With DFT (PBEsol), we obtain for the lithium titanium nitride Li11Ti24N36 in Pmmm a volume of the conventional unit cell of 656.0 Å³ and a number of atoms in the cell of 71. With B3LYP, we obtain for CaInO6I in P312 a volume of the conventional unit cell (9 atoms) of 126.4 Å³. With DFT (r2SCAN), we obtain for Cu2BeSiTe4 in I-42m a volume of the conventional unit cell (16 atoms) of 401.3 Å³. Calculations on the Nb-Pd-Tl-Ga compound Nb2Pd4TlGa in Pmmm with DFT (PBEsol) yield a volume of the conventional unit cell of 128.5 Å³ and a number of atoms in the cell of 8. With DFT (r2SCAN), we obtain for SrCa3Ag6In2 in R3m a volume of the conventional unit cell (hexagonal axes) of 844.3 Å³ and a number of atoms in the cell of 36. Calculations on reidite (ZrSiO4) with DFT (r2SCAN) yield a volume of the conventional unit cell (24 atoms) of 236.6 Å³. Calculations on ordered BaZr0.5Ti0.5O3 in P4/mmm with DFT (PBE) yield a volume of the conventional unit cell (10 atoms) of 142.0 Å³ and a volume per atom of 14.20 Å³. With r²SCAN+rVV10, we obtain for the yttrium zinc selenide Y2Zn2Se5 in Cm a volume of the conventional unit cell (Z = 12) of 2782 Å³. Calculations on the cesium lithium barium arsenide CsLi3Ba4As3 in P-6m2 with r²SCAN+rVV10 yield a volume of the conventional unit cell of 1196 Å³ and a number of atoms in the cell of 33. Calculations on the barium iridium oxide Ba4Ir3O10 in P21/c with DFT (r2SCAN) yield a volume of the conventional unit cell of 510.0 Å³ and a number of atoms in the cell of 34. Calculations on the lanthanum zirconium silicide LaZrSi in P4/nmm with TM yield a volume of the conventional unit cell of 146.5 Å³ and a number of formula units Z of 2. With DFT (PBE), we obtain for ordered Ga0.5Al0.5Bi in P-4m2 a volume of the conventional unit cell (4 atoms) of 134.1 Å³ and a volume per atom of 33.52 Å³. Calculations on the Fe-Pd-Pt-Ni compound Fe2Pd3Pt2Ni in Amm2 with DFT (PBEsol) yield a volume of the conventional unit cell of 216.1 Å³, a number of formula units Z of 2 and a volume per atom of 13.51 Å³. Calculations on La4SnAs2S in P2/m with r²SCAN+rVV10 yield a volume of the conventional unit cell of 239.4 Å³ and a number of atoms in the cell of 8. Calculations on CsNaCdO2 in P21/c with DFT (r2SCAN) yield a volume of the conventional unit cell of 385.0 Å³ and a number of formula units Z of 4. Calculations on the magnesium cadmium telluride MgCd3Te4 in P-43m with DFT (LDA) yield a volume of the conventional unit cell of 260.1 Å³ and a number of formula units Z of 1.